Calculated properties

Within r2SCAN, NiPt4Zn5 [P4/mmm] is found to have an abs. cross section per particle volume (small sphere in water, 400–700 nm) of 21 μm²/μm³ and an abs. cross section per particle volume (small sphere in water, 700–1350 nm) of 5.5 μm²/μm³.
V3Ga2N [P4132] was studied in r2SCAN, where its abs. cross section per particle volume (small sphere in water, 400–700 nm) equals 14 μm²/μm³ and its abs. cross section per particle volume (small sphere in water, 700–1350 nm) equals 5.1 μm²/μm³.
Within r2SCAN, LuRhIn [Pnma] is found to have an abs. cross section per particle volume (small sphere in water, 400–700 nm) of 14 μm²/μm³ and an abs. cross section per particle volume (small sphere in water, 700–1350 nm) of 5.4 μm²/μm³.
HfAuIn2 [P4/mmm] was studied in r2SCAN, where its abs. cross section per particle volume (small sphere in water, 400–700 nm) equals 12 μm²/μm³ and its abs. cross section per particle volume (small sphere in water, 700–1350 nm) equals 5.3 μm²/μm³.
Within r2SCAN, HfZr4Rh [C2/m] is found to have an abs. cross section per particle volume (small sphere in water, 400–700 nm) of 14 μm²/μm³ and an abs. cross section per particle volume (small sphere in water, 700–1350 nm) of 4.1 μm²/μm³.
Y2Au2Sn3 [Cmcm] was studied in r2SCAN, where its abs. cross section per particle volume (small sphere in water, 400–700 nm) equals 14 μm²/μm³ and its abs. cross section per particle volume (small sphere in water, 700–1350 nm) equals 3.9 μm²/μm³.
Within r2SCAN, Ti3Zn2 [I4/mmm] is found to have an abs. cross section per particle volume (small sphere in water, 400–700 nm) of 15 μm²/μm³ and an abs. cross section per particle volume (small sphere in water, 700–1350 nm) of 4.7 μm²/μm³.
LaSc3 [Imm2] was studied in r2SCAN, where its abs. cross section per particle volume (small sphere in water, 400–700 nm) equals 17 μm²/μm³ and its abs. cross section per particle volume (small sphere in water, 700–1350 nm) equals 4.7 μm²/μm³.
Within r2SCAN, Sn8Bi [I4/mmm] is found to have an abs. cross section per particle volume (small sphere in water, 400–700 nm) of 5.0 μm²/μm³ and an abs. cross section per particle volume (small sphere in water, 700–1350 nm) of 1.3 μm²/μm³.
Ti8Si2C3N3 [P-3m1] was studied in r2SCAN, where its abs. cross section per particle volume (small sphere in water, 400–700 nm) equals 17 μm²/μm³ and its abs. cross section per particle volume (small sphere in water, 700–1350 nm) equals 4.5 μm²/μm³.
La2MgAg3In4 [P-4m2] was studied in r2SCAN, where its abs. cross section per particle volume (small sphere in water, 400–700 nm) equals 20 μm²/μm³ and its abs. cross section per particle volume (small sphere in water, 700–1350 nm) equals 6.8 μm²/μm³.
Within r2SCAN, CuIn3Ga3Ge2 [P-62m] is found to have an abs. cross section per particle volume (small sphere in water, 400–700 nm) of 5.3 μm²/μm³ and an abs. cross section per particle volume (small sphere in water, 700–1350 nm) of 1.5 μm²/μm³.
Hf2NiAs2 [P6_3/mmc] was studied in r2SCAN, where its abs. cross section per particle volume (small sphere in water, 400–700 nm) equals 14 μm²/μm³ and its abs. cross section per particle volume (small sphere in water, 700–1350 nm) equals 4.5 μm²/μm³.
Within r2SCAN, Ca3Au [Cmcm] is found to have an abs. cross section per particle volume (small sphere in water, 400–700 nm) of 66 μm²/μm³ and an abs. cross section per particle volume (small sphere in water, 700–1350 nm) of 6.1 μm²/μm³.
Within r2SCAN, Sc2ZrS3 [P6_3/mmc] is found to have an abs. cross section per particle volume (small sphere in water, 400–700 nm) of 42 μm²/μm³ and an abs. cross section per particle volume (small sphere in water, 700–1350 nm) of 5.1 μm²/μm³.
Within r2SCAN, ordered Zr0.5Ti0.5Ir [Cmcm] is found to have an abs. cross section per particle volume (small sphere in water, 400–700 nm) of 8.8 μm²/μm³ and an abs. cross section per particle volume (small sphere in water, 700–1350 nm) of 3.5 μm²/μm³.